Calculated properties

Compound & Symmetry & System & Method & Remark & Result \\
\hline
glassy Ga0.23Ge0.21As0.23Se0.33 & - & - & r²SCAN+rVV10 & a learned potential made the glass & electronic dielectric constant 12.0; static dielectric constant 17.3 \\
Sc2InSb & R-3m & - & r²SCAN & - & density 5.284 g/cm³; mean distance to the nearest neighbour 2.923 Å; lattice constant a 3.915 Å; lattice constant c 23.18 Å; mean distance from the In site to its 6 nearest neighbours 3.083 Å \\
Mg4Ni5Sn6 & R3m & - & r²SCAN & - & interband ε2 (0.5 eV) 66; interband ε2 (0.75 eV) 23; interband ε2 (1 eV) 12; interband ε2 (1.25 eV) 7.6; interband ε2 (1.5 eV) 7.9; interband ε2 (2 eV) 13 \\
BaCuO2(O2) & P-1 & - & r²SCAN+U & - & net moment 0.0 μB/atom \\
CaY2S4 & Pnma & N_S, Wyckoff site 4c, atomic coordinates 0.47, 0.25, 0.12 & r²SCAN with HSE06 band edges & - & zero phonon line (electron capture at charge 0) 1.91 eV; relaxation energy (electron capture at charge 0) 0.84 eV; mean phonon energy (electron capture at charge 0) 28 meV; lower bound on the Huang Rhys factor (electron capture at charge 0) 30.2; classical barrier to nonradiative capture (electron capture at charge 0) 0.35 eV; emission peak if radiative (electron capture at charge 0) 1.08 eV \\
Ca2ScNpN4 & P2/m & - & r²SCAN & - & energy of formation -1.6 eV/atom \\
Ta2PtSn3 & I4/mmm & - & r²SCAN & - & density 12.34 g/cm³; energy above competing phases 206 meV/atom; cohesive energy 5.31 eV/atom; states at Fermi level 0.58 per eV per atom \\
CoPd6Zn5 & Immm & - & r²SCAN & - & states at the Fermi level 0.25 per eV per atom \\